Calculated properties

Q: What does r2SCAN+rVV10 give for a-S-Ge-Te-P (32 at.% Ge, 18 at.% Te and 12 at.% P, balance S) (remark: a learned potential made the glass; this method failed its lab check; its conductivities tend to be low)?
A: The Allen-Feldman thermal conductivity at 300 K is 0.177 W/(m K) and the thermal diffusivity at 300 K is 0.129 mm²/s.

Q: What does r2SCAN+rVV10 give for a-AlSiON (24.3 at.% Al, 16.2 at.% Si, 41.1 at.% O and 18.5 at.% N) (remark: a learned potential made the glass; this method failed its lab check; its conductivities tend to be low)?
A: The Allen-Feldman thermal conductivity at 300 K is 1.31 W/(m K) and the thermal diffusivity at 300 K is 0.582 mm²/s.